r2SCAN+rVV10 run on Nd2AgSe (Cmcm) finished: heat of formation = -1.19 eV/atom